Q: What does r2SCAN+rVV10 shifted to the HSE06 gap give for monoclinic Cl3HoNSm in C2/m, No. 12?
A: The zero-frequency electronic refractive index is 2.00, the electronic part of the relative permittivity (ε_el) is 4.01, the refractive index at 589 nm is 2.05, the optical anisotropy Δn in the long-wavelength limit is 0.063, the optical anisotropy Δn (589 nm) is 0.073 and the V-number is 27.